Ta5Ge2C3 (R-3m); PET-OMAD-S (machine-learned potential); volume: 13.3 Å³ per atom
Li2Al2SiGe (#115); LDA; calculated band gap: 0.00 eV
Hf2ZrIr (P4/mmm); r²SCAN; states at the Fermi level: 0.80 per eV per atom
Rb2BaCd2Se4 (#12); HSE06; calculated band gap: 2.13 eV
Ta2Ni(110) on a SnO2(101) substrate; r²SCAN+rVV10 (remark: this method failed a lab check: work of separation); work of separation: 4.58 J/m²
CaIr4Ga6 (#121); r²SCAN; reflectance (450 nm): 40 %; reflectance (550 nm): 46 %; reflectance (633 nm): 51 %; reflectance (650 nm): 52 %
K3BaCu7S6 (C2/m); r²SCAN; highest phonon frequency: 395 cm-1; highest longitudinal phonon frequency at gamma: 395 cm-1; mean phonon frequency: 161 cm-1; Debye temperature of the mean phonon frequency: 309 K; widest phonon gap: 51 cm-1; zero point energy: 29.9 meV/atom
Al3BC (#194), electrons as charge carriers; HSE06+SOC; highest power factor over relaxation time (with a coefficient of at least 100 microvolt per K, 600 K): 25 ×10¹⁰ W/(m K² s); highest power factor over relaxation time (with a coefficient of at least 100 microvolt per K, 900 K): 56 ×10¹⁰ W/(m K² s)